Calculated properties

Within r2SCAN+SOC, AlInSe$_{2}$ (space group P4/mmm, tetragonal) is found to have a conventional cell volume of 91.76 Å³, a number of formula units Z of 1 and a volume per atom of 22.94 Å³. GeSi$_{2}$N$_{4}$ (space group Pm, monoclinic) was studied in DFT-PBEsol, where its unit-cell volume equals 155.3 Å³ and its number of atoms in the cell equals 14. corundum (Al$_{2}$O$_{3}$) was studied in DFT (LDA), where its unit cell volume (hexagonal axes) equals 249.2 Å³ and its number of formula units Z equals 6. ScZn3AlO6 (space group R3m) was studied in MACE-MPA-0 (machine-learned potential), where its unit cell volume (hexagonal axes) equals 383.6 Å³ and its number of atoms in the cell equals 33.